Computed values

Compound & Space group & Functional & Remark & Result \\
\hline
Al$_4$ThC$_4$ & I4/m, #87 & HSE06+SOC & - & intrinsic carrier concentration at room temperature 3e+16 per cm³; intrinsic carrier concentration at 600 K 3.2e+18 per cm³; intrinsic carrier concentration at 900 K 2e+19 per cm³ \\
IrF$_3$ (iridium trifluoride) & R-3c, #167 & r2SCAN+SOC & The undoped crystal's own electrons and holes change the coefficient by 10 μV/K or more up to 10¹⁸ per cm³ at 900 K, and the second set's often at heavier doping and lower temperature too. Those values hang on the gap, and on giving electrons and holes the same relaxation time. r2SCAN usually makes a gap too narrow. HSE06 gives these bands a gap of 3.11 eV & intrinsic carrier concentration at 900 K 1.2e+17 per cm³ \\
chalcopyrite cadmium tin arsenide & - & HSE06+SOC & - & intrinsic carrier concentration at room temperature 5.4e+15 per cm³; intrinsic carrier concentration at 600 K 2.4e+17 per cm³; intrinsic carrier concentration at 900 K 1.2e+18 per cm³ \\
ordered BaTe$_{0.5}$Se$_{1.5}$ & Immm, #71 & r2SCAN+SOC & The undoped crystal's own electrons and holes change the coefficient by 10 μV/K or more up to 10²¹ per cm³ at 300 K, up to 10²¹ at 600 K and up to 10²¹ at 900 K, and the second set's often at heavier doping and lower temperature too. Those values, of which some even have their sign reversed, hang on the overlap, and on giving electrons and holes the same relaxation time. r2SCAN can close a real gap. HSE06 gives these bands no gap & intrinsic carrier concentration at room temperature 1.1e+21 per cm³; intrinsic carrier concentration at 600 K 1.1e+21 per cm³; intrinsic carrier concentration at 900 K 1.1e+21 per cm³ \\
SnZnSbAs & R3m, #160 & HSE06+SOC & - & intrinsic carrier concentration at room temperature 4.2e+16 per cm³; intrinsic carrier concentration at 600 K 1.5e+18 per cm³; intrinsic carrier concentration at 900 K 6.9e+18 per cm³ \\
NiMgYbH$_4$ & P2$_1$3, #198 & r2SCAN+SOC & The undoped crystal's own electrons and holes change the coefficient by 10 μV/K or more up to 10²⁰ per cm³ at 300 K, up to 10²¹ at 600 K and up to 10²¹ at 900 K, and the second set's often at heavier doping and lower temperature too. Those values, of which some even have their sign reversed, hang on the gap, and on giving electrons and holes the same relaxation time. r2SCAN usually makes a gap too narrow. HSE06 gives these bands a gap of 1.86 eV; The holes are so heavy that they may hop rather than move in bands, which the calculation assumes & intrinsic carrier concentration at room temperature 1.5e+18 per cm³; intrinsic carrier concentration at 600 K 1.6e+20 per cm³; intrinsic carrier concentration at 900 K 8.2e+20 per cm³ \\
Sr3Rh8B6 & Fmmm & r2SCAN+SOC & The undoped crystal's own electrons and holes change the coefficient by 10 μV/K or more up to 10²¹ per cm³ at 300 K, up to 10²¹ at 600 K and up to 10²¹ at 900 K, and the second set's often at heavier doping and lower temperature too. Those values, of which some even have their sign reversed, hang on the overlap, and on giving electrons and holes the same relaxation time. r2SCAN can close a real gap. HSE06 gives these bands no gap & intrinsic carrier concentration at room temperature 1.8e+21 per cm³; intrinsic carrier concentration at 600 K 1.9e+21 per cm³; intrinsic carrier concentration at 900 K 2.1e+21 per cm³ \\
CaP$_2$ & P2$_1$/c, #14 & HSE06+SOC & - & intrinsic carrier concentration at 900 K 1.1e+16 per cm³ \\
Ca2CrN3 & P-1 & r2SCAN+SOC & The undoped crystal's own electrons and holes change the coefficient by 10 μV/K or more up to 10¹⁹ per cm³ at 900 K, and the second set's often at heavier doping and lower temperature too. Those values, of which some even have their sign reversed, hang on the gap, and on giving electrons and holes the same relaxation time. r2SCAN usually makes a gap too narrow. HSE06 gives these bands a gap of 2.04 eV & intrinsic carrier concentration at 600 K 3.4e+16 per cm³; intrinsic carrier concentration at 900 K 1.8e+18 per cm³ \\
Ag2HgSnTeS3 & Cm & r2SCAN+SOC & The undoped crystal's own electrons and holes change the coefficient by 10 μV/K or more up to 10¹⁹ per cm³ at 300 K, up to 10²⁰ at 600 K and up to 10²⁰ at 900 K, and the second set's often at heavier doping and lower temperature too. Those values, of which some even have their sign reversed, hang on the gap, and on giving electrons and holes the same relaxation time. r2SCAN usually makes a gap too narrow. HSE06 gives these bands a gap of 0.66 eV & intrinsic carrier concentration at room temperature 4.4e+17 per cm³; intrinsic carrier concentration at 600 K 4.5e+18 per cm³; intrinsic carrier concentration at 900 K 1.4e+19 per cm³ \\
SnSrP & P4/nmm, #129 & HSE06+SOC & - & intrinsic carrier concentration at room temperature 3.4e+21 per cm³; intrinsic carrier concentration at 600 K 3.4e+21 per cm³; intrinsic carrier concentration at 900 K 3.4e+21 per cm³ \\
Ba4ZrN4 & P-1 & r2SCAN+SOC & The undoped crystal's own electrons and holes change the coefficient by 10 μV/K or more up to 10¹⁸ per cm³ at 900 K, and the second set's often at heavier doping and lower temperature too. Those values hang on the gap, and on giving electrons and holes the same relaxation time. r2SCAN usually makes a gap too narrow & intrinsic carrier concentration at 600 K 4.7e+14 per cm³; intrinsic carrier concentration at 900 K 7.5e+16 per cm³ \\
Pt$_2$CsSe$_3$ & R-3m, #166 & r2SCAN+SOC & The undoped crystal's own electrons and holes change the coefficient by 10 μV/K or more up to 10¹⁹ per cm³ at 900 K, and the second set's often at heavier doping and lower temperature too. Those values, of which some even have their sign reversed, hang on the gap, and on giving electrons and holes the same relaxation time. r2SCAN usually makes a gap too narrow. HSE06 gives these bands a gap of 1.59 eV & intrinsic carrier concentration at 600 K 9.9e+15 per cm³; intrinsic carrier concentration at 900 K 5.6e+17 per cm³ \\
SnSr$_2$Te$_3$ & Immm, #71 & HSE06+SOC & - & intrinsic carrier concentration at 900 K 1.1e+16 per cm³ \\
ordered CdSe$_{0.2}$S$_{0.8}$ & R3m, #160 & HSE06+SOC & - & intrinsic carrier concentration at 900 K 1e+15 per cm³ \\
In2SbP & I-42d & HSE06+SOC & - & intrinsic carrier concentration at 600 K 6.1e+15 per cm³; intrinsic carrier concentration at 900 K 1.3e+17 per cm³ \\